Calculated properties

At the r2SCAN meta-GGA level, LiTaS3 (Cmcm) shows a unit cell volume of 344.0 Å³ and a number of atoms in the cell of 20.
According to r2SCAN meta-GGA, CeAg₂UO₂Te₂ (P4mm, #99) has a cell volume of 173.0 Å³ and a number of atoms in the cell of 8.
At the SevenNet-0 (machine-learned potential) level, barium monosilicide (Cmcm, #63) shows a volume of the conventional unit cell of 254.0 Å³ and a number of atoms in the cell of 8.
According to DFT (PBE), NdMo2SiN (Cmcm) has a cell volume (20 atoms) of 328.4 Å³.
According to r2SCAN meta-GGA, ordered Hg₀.₅Cd₀.₅S (P4̄m2, #115) has a cell volume V of 102.8 Å³ and a number of atoms in the cell of 4.
According to SG4, Hf₂TiCoV₄Ge₄ (Amm2, #38) has a volume of the conventional unit cell (Z = 2) of 365.2 Å³.
At the r2SCAN+rVV10 level, K₃U₂Se₆ (R3̄c, #167) shows a cell volume V (hexagonal axes, 66 atoms) of 2054 Å³ and a volume per atom of 31.12 Å³.
At the r2SCAN meta-GGA level, CaSiN2 (Pbca) shows a cell volume V of 771.8 Å³ and a number of formula units Z of 16.
According to r2SCAN meta-GGA, GeRuS (Pmn21) has a cell volume V (Z = 2) of 95.64 Å³.
According to EAM (force field), CsCl-type iron monoaluminide has a cell volume of 26.91 Å³ and a number of formula units Z of 1.
At the MACE-MPA-0 (machine-learned potential) level, Ge3Si (P-4m2) shows a volume of the unit cell of 89.76 Å³ and a number of formula units Z of 1.
At the r2SCAN meta-GGA level, Ba₄Ag₄Si₂Te₉ (Pbam, #55) shows a unit cell volume of 1236 Å³ and a number of formula units Z of 2.
At the PET-OMAD-S+D3(BJ) (machine-learned potential) level, Na2TeCl3Br3 (R3m) shows a unit cell volume (hexagonal axes) of 778.4 Å³, a number of atoms in the cell of 27 and a volume per atom of 28.83 Å³.
At the MACE-MPA-0 (machine-learned potential) level, bismuth oxyselenide (I4/mmm, #139) shows a unit-cell volume of 190.7 Å³ and a number of atoms in the cell of 10.
At the r2SCAN meta-GGA level, Ta2V3C4 (C2/m) shows a volume of the unit cell of 191.5 Å³ and a number of formula units Z of 2.
At the optB86b-vdW level, NaTlF4 (I41/amd) shows a unit cell volume of 316.8 Å³, a number of formula units Z of 4 and a volume per atom of 13.20 Å³.
At the r2SCAN meta-GGA level, Na₂RhGaH₆ (Fm3̄m, #225) shows a unit cell volume of 393.6 Å³ and a number of formula units Z of 4.
At the DFT (PBEsol) level, L12 TaCo₃ (Pm3̄m, #221) shows a unit cell volume (4 atoms) of 46.17 Å³.
At the SevenNet-l3i5+D3(BJ) (machine-learned potential) level, magnesium metasilicate (Ibam, #72) shows a cell volume V of 564.5 Å³ and a number of atoms in the cell of 40.
At the MACE-MPA-0 (machine-learned potential) level, InGaAl₂N₄ (Pm, #6) shows a conventional cell volume of 96.94 Å³, a number of formula units Z of 1 and a volume per atom of 12.12 Å³.
According to mBEEF, SnNb2GaSb2 (P-4m2) has a unit cell volume of 118.9 Å³ and a number of formula units Z of 1.
According to r2SCAN+rVV10, Ca2TeS (P63/mmc) has a unit cell volume (8 atoms) of 217.8 Å³.
According to DFT (PBE), LaGeSi (F222, #22) has a cell volume (24 atoms) of 553.8 Å³.
At the DFT (PBEsol) level, Cu2HgO3 (C2/m) shows a unit-cell volume (24 atoms) of 278.7 Å³.
According to PET-OMat-S (machine-learned potential), MgCuSTe (P4/mmm, #123) has a unit-cell volume of 80.61 Å³ and a number of formula units Z of 1.
According to r2SCAN meta-GGA, Fe3Ru (P63/mmc) has a unit cell volume of 86.73 Å³, a number of atoms in the cell of 8 and a volume per atom of 10.84 Å³.
According to PET-OMat-S+D3(BJ) (machine-learned potential), zinc blende boron phosphide (F4̄3m, #216) has a conventional cell volume of 91.24 Å³, a number of formula units Z of 4 and a volume per atom of 11.40 Å³.
At the BEEF-vdW level, Hf₂Zr₂O (P4/mmm, #123) shows a cell volume of 93.49 Å³ and a number of atoms in the cell of 5.
At the DFT-LDA level, Th₂NSbO (P3m1, #156) shows a unit-cell volume of 103.5 Å³, a number of atoms in the cell of 5 and a volume per atom of 20.69 Å³.
At the r2SCAN meta-GGA level, Li₂TiP₂ (P3̄m1, #164) shows a conventional cell volume (5 atoms) of 77.40 Å³ and a volume per atom of 15.48 Å³.
At the HSE06 hybrid DFT level, K₂RuO₂F (P3̄m1, #164) shows a unit cell volume (6 atoms) of 84.48 Å³.
At the DFT-LDA level, CdAl₂Bi₂ (Cmmm, #65) shows a volume of the unit cell of 250.8 Å³, a number of formula units Z of 2 and a volume per atom of 25.08 Å³.